First-principles data

Compound; Space group; Theory; Result
WMnCoIr; Pmmm; r2SCAN; "unscreened free-electron (Drude) plasma energy 5.14 eV; lowest of the three principal unscreened plasma energies 4.84 eV; ħω of the lowest plasmon 15.91 eV; solar-weighted absorptance of an optically thick sample 37 %; T_vis of a 10 nm film 10 %; bandwidth of hyperbolic dispersion 0.00 eV"
La2AuN; Pnma; r2SCAN+rVV10; "unscreened free-electron (Drude) plasma energy 1.95 eV; lowest of the three principal unscreened plasma energies 1.52 eV; ħω of the lowest plasmon 11.35 eV; solar-weighted absorptance of an optically thick sample 53 %; T_vis of a 10 nm film 58 %; bandwidth of hyperbolic dispersion 0.00 eV"
Ta3VMo4; P4/mmm; r2SCAN; "unscreened free-electron (Drude) plasma energy 7.59 eV; lowest of the three principal unscreened plasma energies 7.08 eV; ħω of the lowest plasmon 11.69 eV; negative of the ratio of the real to the imaginary part of the permittivity at 633 nm 0.10; solar-weighted absorptance of an optically thick sample 34 %; T_vis of a 10 nm film 21 %"
Ta6W5Rh; Immm; r2SCAN; "unscreened free-electron (Drude) plasma energy 5.35 eV; lowest of the three principal unscreened plasma energies 4.98 eV; negative of the ratio of the real to the imaginary part of the permittivity at 633 nm 0.18; solar-weighted absorptance of an optically thick sample 36 %; T_vis of a 10 nm film 20 %; bandwidth of hyperbolic dispersion 0.00 eV"
Sc10RuAl3; P63/mmc; r2SCAN; "unscreened free-electron (Drude) plasma energy 1.59 eV; ħω of the lowest plasmon 13.47 eV; negative of the ratio of the real to the imaginary part of the permittivity at 633 nm 0.14; solar-weighted absorptance of an optically thick sample 42 %; T_vis of a 10 nm film 25 %; bandwidth of hyperbolic dispersion 0.00 eV"
Mn2CoPd; P4/mmm; r2SCAN; "unscreened free-electron (Drude) plasma energy 5.31 eV; lowest of the three principal unscreened plasma energies 4.48 eV; negative of the ratio of the real to the imaginary part of the permittivity at 633 nm 0.01; solar-weighted absorptance of an optically thick sample 43 %; T_vis of a 10 nm film 31 %; bandwidth of hyperbolic dispersion 0.00 eV"
PdGeTe4; P2/m; r2SCAN+rVV10; "unscreened free-electron (Drude) plasma energy 5.59 eV; lowest of the three principal unscreened plasma energies 5.31 eV; ħω of the lowest plasmon 17.84 eV; negative of the ratio of the real to the imaginary part of the permittivity at 633 nm 1.4; solar-weighted absorptance of an optically thick sample 22 %; T_vis of a 10 nm film 20 %"
Ba2LaRh9; R-3m; r2SCAN; "unscreened free-electron (Drude) plasma energy 3.28 eV; lowest of the three principal unscreened plasma energies 2.31 eV; ħω of the lowest plasmon 10.50 eV; negative of the ratio of the real to the imaginary part of the permittivity at 633 nm 0.27; solar-weighted absorptance of an optically thick sample 35 %; T_vis of a 10 nm film 20 %"
Ca2Au7Sn2; C2/m; r2SCAN; "unscreened free-electron (Drude) plasma energy 4.81 eV; lowest of the three principal unscreened plasma energies 4.11 eV; ħω of the lowest plasmon 10.95 eV; negative of the ratio of the real to the imaginary part of the permittivity at 633 nm 0.60; solar-weighted absorptance of an optically thick sample 33 %; T_vis of a 10 nm film 29 %"
Y2CoIrB2N2; P-4m2; r2SCAN; "unscreened free-electron (Drude) plasma energy 3.05 eV; lowest of the three principal unscreened plasma energies 2.80 eV; ħω of the lowest plasmon 15.52 eV; solar-weighted absorptance of an optically thick sample 54 %; T_vis of a 10 nm film 43 %; bandwidth of hyperbolic dispersion 0.00 eV"
Rh4Si3As; Pm; r2SCAN; "unscreened free-electron (Drude) plasma energy 3.41 eV; lowest of the three principal unscreened plasma energies 1.66 eV; ħω of the lowest plasmon 20.95 eV; solar-weighted absorptance of an optically thick sample 54 %; T_vis of a 10 nm film 22 %; bandwidth of hyperbolic dispersion 0.48 eV"
ZnIn8Sn2; C2/m; r2SCAN; "unscreened free-electron (Drude) plasma energy 8.04 eV; lowest of the three principal unscreened plasma energies 7.48 eV; ħω of the lowest plasmon 11.49 eV; negative of the ratio of the real to the imaginary part of the permittivity at 633 nm 1.9; solar-weighted absorptance of an optically thick sample 12 %; T_vis of a 10 nm film 13 %"
Mo4GaSiC2; P-6m2; r2SCAN; "unscreened free-electron (Drude) plasma energy 4.90 eV; lowest of the three principal unscreened plasma energies 3.03 eV; ħω of the lowest plasmon 22.52 eV; negative of the ratio of the real to the imaginary part of the permittivity at 633 nm 0.21; solar-weighted absorptance of an optically thick sample 41 %; T_vis of a 10 nm film 25 %"
Mg3TiPd2; Fd-3m; r2SCAN; "unscreened free-electron (Drude) plasma energy 2.65 eV; ħω of the lowest plasmon 10.64 eV; negative of the ratio of the real to the imaginary part of the permittivity at 633 nm 0.07; solar-weighted absorptance of an optically thick sample 38 %; T_vis of a 10 nm film 16 %; interband ε_2 averaged over 800–2500 nm 38"
NiPdGe; P4/nmm; r2SCAN; "unscreened free-electron (Drude) plasma energy 3.44 eV; lowest of the three principal unscreened plasma energies 3.33 eV; ħω of the lowest plasmon 17.78 eV; negative of the ratio of the real to the imaginary part of the permittivity at 633 nm 0.09; solar-weighted absorptance of an optically thick sample 43 %; T_vis of a 10 nm film 25 %"
La2Rh5Ga4; Fmmm; r2SCAN; "unscreened free-electron (Drude) plasma energy 3.23 eV; lowest of the three principal unscreened plasma energies 2.03 eV; ħω of the lowest plasmon 12.27 eV; negative of the ratio of the real to the imaginary part of the permittivity at 633 nm 0.08; solar-weighted absorptance of an optically thick sample 41 %; T_vis of a 10 nm film 28 %"
HfTi2As2; P4/mbm; r2SCAN; "unscreened free-electron (Drude) plasma energy 2.52 eV; lowest of the three principal unscreened plasma energies 2.40 eV; ħω of the lowest plasmon 19.58 eV; negative of the ratio of the real to the imaginary part of the permittivity at 633 nm 0.01; solar-weighted absorptance of an optically thick sample 45 %; T_vis of a 10 nm film 26 %"
La2AgAu; Pmc21; r2SCAN; "unscreened free-electron (Drude) plasma energy 2.46 eV; lowest of the three principal unscreened plasma energies 2.23 eV; ħω of the lowest plasmon 11.02 eV; negative of the ratio of the real to the imaginary part of the permittivity at 633 nm 0.61; solar-weighted absorptance of an optically thick sample 39 %; T_vis of a 10 nm film 39 %"
Mg3Ag5In; P63/mcm; r2SCAN; "unscreened free-electron (Drude) plasma energy 5.88 eV; lowest of the three principal unscreened plasma energies 5.76 eV; ħω of the lowest plasmon 8.21 eV; negative of the ratio of the real to the imaginary part of the permittivity at 633 nm 1.1; solar-weighted absorptance of an optically thick sample 22 %; T_vis of a 10 nm film 22 %"
CoNi2Cu2; P-3m1; r2SCAN; "unscreened free-electron (Drude) plasma energy 7.02 eV; lowest of the three principal unscreened plasma energies 6.27 eV; negative of the ratio of the real to the imaginary part of the permittivity at 633 nm 0.68; solar-weighted absorptance of an optically thick sample 27 %; T_vis of a 10 nm film 24 %; bandwidth of hyperbolic dispersion 0.00 eV"
NbRuAu; Cmcm; r2SCAN; "unscreened free-electron (Drude) plasma energy 3.60 eV; lowest of the three principal unscreened plasma energies 2.07 eV; ħω of the lowest plasmon 11.18 eV; solar-weighted absorptance of an optically thick sample 40 %; T_vis of a 10 nm film 12 %; bandwidth of hyperbolic dispersion 0.00 eV"
V6GeAs; Pm-3; r2SCAN; "unscreened free-electron (Drude) plasma energy 3.21 eV; ħω of the lowest plasmon 21.18 eV; solar-weighted absorptance of an optically thick sample 38 %; T_vis of a 10 nm film 14 %; interband ε_2 averaged over 800–2500 nm 45"
TaWB3; Cmcm; r2SCAN; "unscreened free-electron (Drude) plasma energy 5.69 eV; lowest of the three principal unscreened plasma energies 3.85 eV; negative of the ratio of the real to the imaginary part of the permittivity at 633 nm 0.48; solar-weighted absorptance of an optically thick sample 31 %; T_vis of a 10 nm film 17 %; bandwidth of hyperbolic dispersion 0.00 eV"
ZrTa2Nb3; P4/mmm; r2SCAN; "unscreened free-electron (Drude) plasma energy 6.43 eV; lowest of the three principal unscreened plasma energies 4.90 eV; ħω of the lowest plasmon 13.30 eV; negative of the ratio of the real to the imaginary part of the permittivity at 633 nm 0.48; solar-weighted absorptance of an optically thick sample 31 %; T_vis of a 10 nm film 32 %"
TbCu4Ag; F-43m; r2SCAN; "unscreened free-electron (Drude) plasma energy 3.47 eV; ħω of the lowest plasmon 10.23 eV; negative of the ratio of the real to the imaginary part of the permittivity at 633 nm 0.13; solar-weighted absorptance of an optically thick sample 36 %; T_vis of a 10 nm film 24 %; interband ε_2 averaged over 800–2500 nm 38"
ScCrNi4; F-43m; r2SCAN; "unscreened free-electron (Drude) plasma energy 3.18 eV; ħω of the lowest plasmon 9.38 eV; negative of the ratio of the real to the imaginary part of the permittivity at 633 nm 0.41; solar-weighted absorptance of an optically thick sample 35 %; T_vis of a 10 nm film 24 %; interband ε_2 averaged over 800–2500 nm 62"
LaPd5Ge2; Immm; r2SCAN; "unscreened free-electron (Drude) plasma energy 3.42 eV; lowest of the three principal unscreened plasma energies 3.02 eV; ħω of the lowest plasmon 12.80 eV; negative of the ratio of the real to the imaginary part of the permittivity at 633 nm 0.25; solar-weighted absorptance of an optically thick sample 40 %; T_vis of a 10 nm film 27 %"
Mg2Ir2Ge; Immm; r2SCAN; "unscreened free-electron (Drude) plasma energy 5.49 eV; lowest of the three principal unscreened plasma energies 4.13 eV; ħω of the lowest plasmon 18.66 eV; negative of the ratio of the real to the imaginary part of the permittivity at 633 nm 0.14; solar-weighted absorptance of an optically thick sample 45 %; T_vis of a 10 nm film 36 %"
Sc3RuPd2Ge3; Amm2; r2SCAN; "unscreened free-electron (Drude) plasma energy 3.58 eV; lowest of the three principal unscreened plasma energies 1.83 eV; ħω of the lowest plasmon 16.56 eV; solar-weighted absorptance of an optically thick sample 47 %; T_vis of a 10 nm film 27 %; bandwidth of hyperbolic dispersion 0.00 eV"
NaPt2Ga2; P4/mbm; r2SCAN; "unscreened free-electron (Drude) plasma energy 5.52 eV; lowest of the three principal unscreened plasma energies 5.32 eV; ħω of the lowest plasmon 14.52 eV; negative of the ratio of the real to the imaginary part of the permittivity at 633 nm 0.43; solar-weighted absorptance of an optically thick sample 40 %"
S-phase MgCuAl2; -; r2SCAN; "unscreened free-electron (Drude) plasma energy 6.53 eV; lowest of the three principal unscreened plasma energies 5.55 eV; ħω of the lowest plasmon 14.84 eV; negative of the ratio of the real to the imaginary part of the permittivity at 633 nm 0.20; solar-weighted absorptance of an optically thick sample 31 %; T_vis of a 10 nm film 13 %"
ScPd4; Imma; r2SCAN; "unscreened free-electron (Drude) plasma energy 4.14 eV; lowest of the three principal unscreened plasma energies 3.27 eV; ħω of the lowest plasmon 9.28 eV; negative of the ratio of the real to the imaginary part of the permittivity at 633 nm 0.02; solar-weighted absorptance of an optically thick sample 40 %; T_vis of a 10 nm film 18 %"